Computed values

* chalcopyrite zinc tin nitride: PBEsol on HSE06 bands + spin-orbit coupling electron mobility at 300 K (mean over directions) 2399 cm²/(V s), electron mobility at 300 K (in the basal plane) 2397 cm²/(V s), electron mobility at 300 K (along c) 2403 cm²/(V s), hole mobility at 300 K (mean over directions) 65.23 cm²/(V s), hole mobility at 300 K (in the basal plane) 65.22 cm²/(V s), hole mobility at 300 K (along c) 65.23 cm²/(V s) [measured: ZnSnN2 (amorphous): electron mobility = 0.988 cm²/(V s) (film, Hall mobility, n-type, annealed at 300 °C, X-ray amorphous with 5-10 nm crystallites, Hall effect), electron mobility = 1.22 cm²/(V s) (nanostructure, film, 8.1e+18 carriers per cm³, Hall mobility, n-type, annealed at 450 °C, X-ray amorphous, nanocrystalline, Hall effect)]